Crystal  Symmetry  Method  Result
Fe2Rh5Si  Pbam  DFT (PBEsol)  unit cell volume 207.8 Å³; number of atoms in the cell 16; volume per atom 12.99 Å³
LiLaAu2Zn2  C2/m  hybrid DFT (HSE06)  unit cell volume 241.7 Å³; number of formula units Z 2